{"compound": "P-3m1 La2O3 (0001)/MoTe2 monolayer junction", "method": "r2SCAN+rVV10", "remark": "an idealized interface; this method failed its lab check", "reciprocal of the frozen-ion interface capacitance per unit area [m²/F]": 7.3, "clamped-ion equivalent oxide thickness change ΔEOT [Å]": 2.5}
{"compound": "P4/nmm LaOCl(001) on Fm-3m Al(100)", "method": "r2SCAN+rVV10", "remark": "an idealized interface; this method failed its lab check", "reciprocal of the frozen-ion interface capacitance per unit area [m²/F]": 4.1, "clamped-ion equivalent oxide thickness change ΔEOT [Å]": 1.4}
{"compound": "Fm-3m BaF2 (111)/P63/mmc Co (0001) junction", "method": "r2SCAN+rVV10", "remark": "an idealized interface; this method failed its lab check", "reciprocal of the frozen-ion interface capacitance per unit area [m²/F]": -1.4, "clamped-ion equivalent oxide thickness change ΔEOT [Å]": -0.5}
{"compound": "Fm-3m CaF2(110) on P63mc MoN(10-10)", "method": "r2SCAN+rVV10", "remark": "an idealized interface; this method failed its lab check", "reciprocal of the frozen-ion interface capacitance per unit area [m²/F]": 3.4, "clamped-ion equivalent oxide thickness change ΔEOT [Å]": 1.2}